Calculated properties

## CaFrAsO₄ (P2₁/m, No. 11)
DFT-r2SCAN results
electron effective mass for density of states calculations: 0.42 m_0
effective density of states for electrons at T = 300 K: 6.7e+18 cm^-3
energy of the next conduction band above the lowest one: 1.77 eV
hole effective mass: 6.7 m_0
hole density-of-states effective mass: 9.4 m_0
VB effective density of states at 300 K: 7.2e+20 cm^-3

## Al₃Nb₂Ti₃ (Immm, No. 71)
DFT-r2SCAN results
first-neighbor distance r(Ti–Ti): 2.77 Å
dNN(Ti–Al): 2.82 Å
first-neighbor distance r(Nb–Nb): 2.83 Å